First-principles data

LuTe₃ (lutetium tritelluride) [Cmcm, No. 63] by r2SCAN+D4 => net magnetic moment 0.0 μB/atom
lutetium plutonium oxide LuPu₂O₆ [Immm, No. 71] by r2SCAN+U => mean Bader charge (Lu) 2.26 e, mean Bader charge (Pu) 2.57 e, mean Bader charge (O) -1.23 e
Mn2GaAl(AsO4)4 [C2] by DFT-HSE06 => formation energy -1.6 eV/atom
intermetallic SrFeAl₄ [Pmma, No. 51] by DFT-r2SCAN => resistivity times mean free path along worst axis 110 ×10⁻¹⁶ Ω m²
CuMnO₆Te [P4₂nm, No. 102] by DFT-r2SCAN => sizes of spin moments (with spin-orbit coupling, Cu) 0.79 μB, sizes of spin moments (with spin-orbit coupling, Mn) 2.72 μB, net spin moment (with spin-orbit coupling) 2.00 μB per formula unit
barium molybdenum nitride Ba₂MoN₂ [P6̄, No. 174] by DFT-r2SCAN => formation energy -0.6 eV/atom
Rb2Ag2UTe4 [C2/m] by r2SCAN+rVV10 => energy above hull 0.0 meV/atom, cohesive energy 3.58 eV/atom, density 6.33 g/cm³, formation energy with spin-orbit coupling -0.908 eV/atom
intermetallic BaZnPb [P6₃/mmc, No. 194] by DFT-r2SCAN => field gradient Vzz (Ba) -1.00 ×10²¹ V/m², field gradient's asymmetry (Ba) 0.00, quadrupole coupling size (Ba) 5.73 MHz, highest NQR line (Ba) 2.87 MHz, field gradient Vzz (Zn) 8.08 ×10²¹ V/m², field gradient's asymmetry (Zn) 0.00
HfTaNbC3 [P-3m1] by PET-OMat-S (machine-learned potential) => volume 12 Å³/atom
SrB₁₂H₁₂ (strontium closo-dodecaborate) [P31c, No. 159], electrons as charge carriers by r2SCAN + spin-orbit coupling => Seebeck coefficient at 600 K (doping 1e+18 per cm³) -745 μV/K, Seebeck coefficient at 600 K (doping 1e+19 per cm³) -548 μV/K, Seebeck coefficient at 600 K (doping 1e+20 per cm³) -356 μV/K, Seebeck coefficient at 600 K (doping 1e+21 per cm³) -191 μV/K
barium lead sulfide Ba₂PbS₃ [P3̄m1, No. 164] by PET-MAD-S 1.6 (machine-learned potential) => formation energy -1.9 eV/atom
C₇H₁₀ClN₃O₃S [P1̄, No. 2] by r2SCAN+rVV10 => mean Bader basin volume (C) 9.7 Å³, mean Bader basin volume (H) 4.2 Å³, mean Bader basin volume (O) 17.0 Å³, mean Bader basin volume (N) 16.7 Å³, mean Bader basin volume (S) 5.1 Å³, mean Bader basin volume (Cl) 28.1 Å³